Task: estimate the r2SCAN+rVV10 result for ZnIn$_{4}$P$_{4}$S [R3m].
Answer: energy above the convex hull 38 meV per atom, E$_{coh}$ per atom 3.39 eV/atom and density ρ 4.63 g/cm3

Task: estimate the r²SCAN result for TiNbMoCo [F-43m].
Answer: interband part of Im ε(ω) at a photon energy of 3 eV 27 and interband part of Im ε(ω) at a photon energy of 5 eV 13

Q: What does r²SCAN give for Co2AlGe [P4/mmm]?
A: The L* is 71, the a* is -2, the b* (CIELAB color) is -3 and the C*$_{ab}$ is 4.

Task: estimate the r²SCAN result for Pd$_{8}$Cu$_{2}$Se [Immm].
Answer: heat of formation -0.07 eV/atom

Task: estimate the r2SCAN+rVV10 result for Lu$_{2}$CAt$_{2}$ [P$\bar{3}$m1] (remark: without LO-TO splitting).
Answer: maximum zone-center phonon frequency (no LO-TO splitting) 469 cm-1

Q: What does r²SCAN give for Mn$_{3}$RhSi [P2$_{1}$3]?
A: The bulk modulus K is 133 GPa.

Task: estimate the r2SCAN with HSE06 band edges result for Mn substituting for W ($\mathrm{Mn_{W}}$) in YWN$_{3}$ [P2$_{1}$/m] (remark: further charges may be stable).
Answer: zero-phonon line for electron capture in charge state 0 1.28 eV, reorganization energy for electron capture by the q = 0 defect 0.63 eV, mean phonon energy of the q → q − 1 electron-capture transition with q = 0 82 meV, lower limit of the Huang-Rhys parameter for electron capture at q = 0 7.7 and vertical emission energy for radiative electron capture by the 0 state 0.65 eV

Task: estimate the r²SCAN result for CaAg$_{5}$Al$_{7}$ [Imm2].
Answer: bulk modulus K 92 GPa

Q: What does r²SCAN give for Y3Pt3Si2 [Pnma]?
A: The partial DOS of Y 4d states at E$_{F}$ per eV and Y atom is 0.53, the partial DOS of Pt 5d states at E$_{F}$ per eV and Pt atom is 0.19 and the partial DOS of Si 3p states at E$_{F}$ per eV and Si atom is 0.33.

Q: What does HSE06+BSE give for C$_{4}$H$_{5}$BrN$_{2}$O [P$\bar{1}$] (biaxially strained by -3% in the (001) plane, cell otherwise fixed)?
A: The binding energy E$_{b}$ of the lowest-energy direct exciton is 1.470 eV, the E$_{X}$ (lowest bright state) is 3.915 eV and the n(589 nm) with excitonic effects is 1.859.

Task: estimate the r2SCAN+rVV10 result for a cubic Co$_{2}$MnGa (110)/tetragonal SnO$_{2}$ (100) junction (remark: this method failed a lab check: work of separation).
Answer: work of interfacial separation 2.20 J m-2

Q: What does r²SCAN give for BaNi$_{12}$B$_{6}$ [R$\bar{3}$m]?
A: The real part of the dielectric function at 633 nm is -4.8 and the imaginary part of the relative permittivity at 633 nm is 17.

Task: estimate the r²SCAN result for Sr2FeCrAsO3 [P4/nmm].
Answer: energy above the convex hull 0.0 meV per atom, E$_{coh}$ per atom 5.04 eV/atom and density ρ 5.52 g/cm3

Q: What does r²SCAN give for Bi2GeO5 [Cmc21]?
A: The highest polar longitudinal optical phonon frequency is 861 cm-1.

Task: estimate the r²SCAN result for a neutral Fe vacancy in FeCoAl12 [Amm2] (Fe-rich).
Answer: unrelaxed defect formation energy 2.30 eV and Δμ$_{tot}$ 0.0 μB

Task: estimate the r2SCAN+rVV10 result for CaAu$_{2}$In [Fm$\bar{3}$m] (remark: with spin-orbit coupling).
Answer: formation energy with respect to competing phases 47 meV per atom